DFT results

| Formula | Symmetry | System | Functional | Remark | Result | experimental value |
|---|---|---|---|---|---|---|
| Pd2Te3 | R-3m, No. 166 | - | r2SCAN+rVV10 | - | elastic constant (C11) 128 GPa; elastic constant (C12) 58.5 GPa; elastic constant (C13) 43.8 GPa; elastic constant (C33) 74.4 GPa; elastic constant (C44) 30.2 GPa; elastic constant (C14) 15.3 GPa | - |
| trigonal Te | P3_121, No. 152 | structure relaxed with r2SCAN+rVV10 | r2SCAN0 | - | calculated band gap 1.3 eV | band gap 0.34 eV (hexagonal) |
| Al3Ga2PAs4 | Imm2, No. 44 | - | DFT (r2SCAN) | - | hole mass (harmonic mean over directions) 0.232 m_e | - |
| lenaite (FeAgS2) | - | - | r2SCAN and HSE06 | - | largest shear thickness coupling k2 1.4 %; largest clamped film e31f 0.20 C/m²; largest harvesting figure 0.41 GPa | - |
| β-TeO3 | - | native Te interstitial, μi fixed by the host's decomposition phases | r2SCAN with HSE06 band edges | - | formation energy with Fermi level in mid gap 1.41 eV | - |
| Hg2La3 | I4/mmm, No. 139 | - | DFT (r2SCAN) | - | unscreened plasma energy of free electrons 3.48 eV; least unscreened plasma energy over polarisations 2.31 eV; lowest plasmon 8.66 eV; plasmonic quality −ε1/ε2 at 633 nm 0.39; sunlight absorbed by an opaque piece 36 %; daylight through a 10 nm film 24 % | - |
| SnInAuSe3 | Cmcm, No. 63 | - | r2SCAN + SOC | The undoped crystal's own electrons and holes change the coefficient by 10 μV/K or more up to 10¹⁹ per cm³ at 600 K and up to 10¹⁹ at 900 K, and the second set's often at heavier doping and lower temperature too. Those values hang on the gap, and on giving electrons and holes the same relaxation time. r2SCAN usually makes a gap too narrow. HSE06 gives these bands a gap of 0.63 eV | undoped conductivity over relaxation time (a, 300 K) 0.0022 ×10¹⁸ per Ω m s; undoped conductivity over relaxation time (a, 600 K) 0.18 ×10¹⁸ per Ω m s; undoped conductivity over relaxation time (a, 900 K) 0.99 ×10¹⁸ per Ω m s; undoped conductivity over relaxation time (b, 300 K) 0.0029 ×10¹⁸ per Ω m s; undoped conductivity over relaxation time (b, 600 K) 0.26 ×10¹⁸ per Ω m s; undoped conductivity over relaxation time (b, 900 K) 1.4 ×10¹⁸ per Ω m s | - |
| LiEu2Pd4Si3 | P-4m2 | - | DFT (r2SCAN) | - | mean Bader basin volume (Li) 3.2 Å³; mean Bader basin volume (Eu) 18.9 Å³; mean Bader basin volume (Pd) 22.3 Å³; mean Bader basin volume (Si) 16.5 Å³ | - |
| FeTiAs | P-62m, No. 189 | - | DFT (r2SCAN) | - | rms displacement at 298 K (Ti, c) 0.070 Å; rms displacement at 298 K (Ti, perpendicular to c) 0.069 Å; rms displacement at 298 K (Fe, c) 0.092 Å; rms displacement at 298 K (Fe, perpendicular to c) 0.065 Å; rms displacement at 298 K (As, c) 0.062 Å; rms displacement at 298 K (As, perpendicular to c) 0.067 Å | - |
| CoFeO4B warwickite | Pnma, No. 62 | - | r2SCAN+U | without LO-TO splitting | highest zone-center phonon 1385 cm⁻¹ | - |
| U3CeK3S8 | R-3m, No. 166 | - | r2SCAN+rVV10 | - | electrons per atom (filled shells, K 3p) 6.0; band centre from the Fermi level (filled shells, K 3p) -14.93 eV; electrons per atom (filled shells, Ce 5d) 1.8; electrons per atom (filled shells, Ce 4f) 1.2; band centre from the Fermi level (filled shells, Ce 4f) -0.66 eV; electrons per atom (filled shells, U 6d) 2.1 | - |
| Ba6Sr5Ca | Immm | - | DFT (r2SCAN) | - | magnetisation 0.008 T; spin polarisation at Fermi level 19 % | - |